Computed values

Hf3VC2N2 [P4mm] by SCAN (remark: doubtful: the run may have ended in a false, metastable or unconverged electronic or spin state) → D(E) averaged from about 0.2 eV below to about 0.2 eV above E$_{F}$ 0.419 states/eV per atom, maximum spin magnetic moment on a single atom 0.021 Bohr magnetons
TiSnS$_{2}$Se$_{2}$(110) [Imm2, No. 44], 5.1-Å-thick slab by r²SCAN → D(E) averaged from about 0.2 eV below to about 0.2 eV above E$_{F}$ 0.250 states/eV per atom
ScLa$_{2}$Zn$_{3}$ [P4/mmm, No. 123] by DFT-LDA → D(E) averaged from about 0.2 eV below to about 0.2 eV above E$_{F}$ 0.894 states/eV per atom
AuSn$_{2}$In [P4/mmm, No. 123] by r²SCAN → D(E) averaged from about 0.2 eV below to about 0.2 eV above E$_{F}$ 0.384 states/eV per atom, free-carrier plasma energy averaged over all directions 8.782 eV, Drude ħω_p (ab-plane component) 8.769 eV, Drude plasma frequency for light polarized along c 8.806 eV, (ρλ)_avg over directions 8.899 10⁻¹⁶ Ω m², in-plane ρλ product 8.825 10⁻¹⁶ Ω m²
Ru$_{4}$Cu$_{3}$Al$_{3}$ [Cm, No. 8], +0.8% (001) biaxial strain by GGA-PBEsol → D(E) averaged from about 0.2 eV below to about 0.2 eV above E$_{F}$ 0.868 states/eV per atom, E$_{strain}$ 1.042 meV per atom, average in-plane stress (tensile positive) 1.724 GPa
CaPd4In2 [P42/mnm], (100) surface, 11.7 Å film by r²SCAN → D(E) averaged from about 0.2 eV below to about 0.2 eV above E$_{F}$ 0.376 states/eV per atom
Sc$_{2}$HfPt$_{2}$ [P-3m1, No. 164] by SCAN → D(E) averaged from about 0.2 eV below to about 0.2 eV above E$_{F}$ 0.479 states/eV per atom
orthorhombic WP$_{2}$, -2% (001) biaxial strain by HISS → D(E) averaged from about 0.2 eV below to about 0.2 eV above E$_{F}$ 0.115 states/eV per atom, E$_{strain}$ 17.71 meV per atom, average in-plane stress (tensile positive) -10.08 GPa
Sc6FeZn5 [Immm], (001) surface, 6.9 Å film by r²SCAN → D(E) averaged from about 0.2 eV below to about 0.2 eV above E$_{F}$ 0.750 states/eV per atom
PuRh$_{3}$ [Pm-3m, No. 221], under biaxial strain of +3% in the (110) plane, other dimensions fixed by LAK → D(E) averaged from about 0.2 eV below to about 0.2 eV above E$_{F}$ 4.447 states/eV per atom, mean Fermi speed 1.003 10⁵ m/s
MoPtAu [Cmmm, No. 65] by HSE → D(E) averaged from about 0.2 eV below to about 0.2 eV above E$_{F}$ 0.544 states/eV per atom, G$_{H}$ 85.35 GPa, Hill Young's modulus E$_{H}$ 227.9 GPa, ν$_{H}$ 0.335, speed of sound (longitudinal, polycrystalline) 4.482 km/s, transverse elastic wave velocity in the polycrystal 2.232 km/s
Zr$_{2}$Pt$_{3}$Si$_{4}$(110) [Cmce, No. 64], 10.1-Å-thick slab by r2SCAN+SOC → D(E) averaged from about 0.2 eV below to about 0.2 eV above E$_{F}$ 0.326 states/eV per atom